Calculations on Sr2AcAlO5 (I4/mcm, no. 140) with r2SCAN yield a field gradient Vzz (Sr) of -7.12 ×10²¹ V/m², a field gradient's asymmetry (Sr) of 0.07, a quadrupole coupling size (Sr) of 52.5 MHz, a highest NQR line (Sr) of 8.74 MHz, a field gradient Vzz (Al) of -0.76 ×10²¹ V/m² and a field gradient's asymmetry (Al) of 0.00.